Computed values

With r²SCAN, we obtain for ordered YSe0.5S0.5 [R-3m, #166] a mean Bader basin volume (Y) of 15.8 Å³, a mean Bader basin volume (Se) of 31.7 Å³ and a mean Bader basin volume (S) of 27.0 Å³. Calculations on Mg4Ga5Sn [P4/mmm, #123] with r²SCAN yield a computed band gap with spin-orbit coupling of 0.00 eV. With HSE06, we obtain for PbYCuS3 [Pnma] a computed band gap of 2.49 eV. With PBEsol, we obtain for CdBi2HfO6 [R3, #146] a lowest optical phonon at the zone centre (negative if imaginary) of 78.07 cm⁻¹, a mean electronic relative permittivity of 6.013, a long-wavelength refractive index (mean over directions) of 2.452 and a birefringence (extraordinary less ordinary index) of -0.111.